Formula; Space group; Theory; Result
BaCaAu2P2; No. 164; DFT-r2SCAN; "mean Bader charge (Ba) 1.36 e; mean Bader charge (Ca) 1.48 e; mean Bader charge (Au) -0.61 e; mean Bader charge (P) -0.82 e"
Sc4Rh2Ir; No. 166; DFT-r2SCAN; "mean Bader charge (Sc) 1.51 e; mean Bader charge (Rh) -2.07 e; mean Bader charge (Ir) -1.90 e"
Cs4BeSb2; No. 166; r2SCAN+rVV10; "mean Bader charge (Cs) 0.70 e; mean Bader charge (Be) 1.35 e; mean Bader charge (Sb) -2.08 e"
Ra3MnO5; No. 140; r2SCAN+U; "mean Bader charge (Ra) 1.59 e; mean Bader charge (Mn) 1.79 e; mean Bader charge (O) -1.31 e"
Dy5Co2B6; No. 166; DFT-r2SCAN; "mean Bader charge (Dy) 1.00 e; mean Bader charge (Co) -0.67 e; mean Bader charge (B) -0.54 e"
LaSc5Sb6; C2/m; r2SCAN+rVV10; "mean Bader charge (La) 1.52 e; mean Bader charge (Sc) 1.59 e; mean Bader charge (Sb) -1.58 e"
Ba3Pt2Ag3; No. 63; DFT-r2SCAN; "mean Bader charge (Ba) 1.29 e; mean Bader charge (Pt) -1.19 e; mean Bader charge (Ag) -0.50 e"
Sr3Cu4Ga2; C2/m; DFT-r2SCAN; "mean Bader charge (Sr) 1.28 e; mean Bader charge (Cu) -0.64 e; mean Bader charge (Ga) -0.64 e"
Na2BiF6; No. 136; DFT-r2SCAN; "mean Bader charge (Na) 0.91 e; mean Bader charge (Bi) 2.55 e; mean Bader charge (F) -0.73 e"
InCrTe2; No. 166; r2SCAN+rVV10; "mean Bader charge (In) 0.62 e; mean Bader charge (Cr) 0.96 e; mean Bader charge (Te) -0.79 e"
RbK2MgBr5; Immm; r2SCAN+rVV10; "mean Bader charge (Rb) 0.88 e; mean Bader charge (K) 0.85 e; mean Bader charge (Mg) 1.72 e; mean Bader charge (Br) -0.86 e"
Y2ScZn3; No. 123; DFT-r2SCAN; "mean Bader charge (Y) 1.48 e; mean Bader charge (Sc) 1.45 e; mean Bader charge (Zn) -1.47 e"